First-principles data

Within r2SCAN+SOC, AgCuIn [I4mm] is found to have a conventional cell volume (6 atoms) of 100.8 Å³.
cubic ZnTl<sub>6</sub>Cl<sub>8</sub> [Fm-3m, cubic] was studied in DFT-HSE06, where its unit cell volume equals 2086 Å³ and its number of formula units Z equals 4.
Within HSEsol, triclinic GaHg<sub>2</sub>AgSCl<sub>3</sub> [P-1, triclinic] is found to have a unit cell volume of 411.0 Å³ and a number of atoms in the cell of 16.
Within DFT-r2SCAN, tetragonal Nb<sub>11</sub>FeO<sub>12</sub> [I4/mmm, tetragonal] is found to have a unit cell volume of 593.3 Å³, a number of atoms in the cell of 48 and a volume per atom of 12.36 Å³.